[vdW-DF2] C12H4I4O2S4 (space group P-1): volume of the conventional unit cell = 479.0 Å³, number of atoms in the cell = 26